Calculated properties

Crystal & Symmetry & Theory & Average volume per atom [Å^3/atom] \\
\hline
AlOPSe$_{2}$Te & No. 1 & SevenNet-l3i5 (machine-learned potential) & 27.5 \\